Calculated properties

alpha-dysprosium(III) sulfide, temperature: 600 K; r²SCAN; median mean free path Λ of thermal energy carriers 11 nm; median v_g (heat carriers) 2.3 km s⁻¹; median τ of heat-carrying phonons 5.0 ps
CrSBr(001) (Pmmn)/MoTe2(0001) (P63/mmc) stack; r2SCAN+rVV10 with HSE06 band edges; VBM of CrSBr relative to MoTe2 -1.34 eV; CBM of CrSBr relative to MoTe2 -0.815 eV